Q: What does PW91 give for omega-phase Ti?
A: The unit cell volume (3 atoms) is 51.49 Å³.

Q: What does DFT (r2SCAN) give for BaMgYTaO6 in F-43m?
A: The unit cell volume (40 atoms) is 507.7 Å³ and the volume per atom is 12.69 Å³.